Calculated properties

crystal, space group, functional, result
Co₃SnTi₂, P-3m1, DFT-r2SCAN, worst-axis resistivity scaling figure of merit ρ0 × λ 49.8 ×10⁻¹⁶ Ω m²; spin polarization of the current 100 %
AlBa₂O₁₂Te₃, R-3m, DFT-r2SCAN, worst-axis resistivity scaling figure of merit ρ0 × λ 53.7 ×10⁻¹⁶ Ω m²
Y3NiHg2In3, P-62m, DFT-r2SCAN, worst-axis resistivity scaling figure of merit ρ0 × λ 60.9 ×10⁻¹⁶ Ω m²
Sr2Ir3PdSb4, P-4m2, DFT-r2SCAN, worst-axis resistivity scaling figure of merit ρ0 × λ 49.0 ×10⁻¹⁶ Ω m²
EuGe₃, P6₃/mmc, DFT-r2SCAN, worst-axis resistivity scaling figure of merit ρ0 × λ 39.9 ×10⁻¹⁶ Ω m²
Ca2Ni3GaGe4, P-4m2, DFT-r2SCAN, worst-axis resistivity scaling figure of merit ρ0 × λ 19.5 ×10⁻¹⁶ Ω m²
AgGe₄La₂Pt, Amm2, DFT-r2SCAN, worst-axis resistivity scaling figure of merit ρ0 × λ 33.2 ×10⁻¹⁶ Ω m²
GaPd₆Pt, P4/mmm, DFT-r2SCAN, worst-axis resistivity scaling figure of merit ρ0 × λ 12.6 ×10⁻¹⁶ Ω m²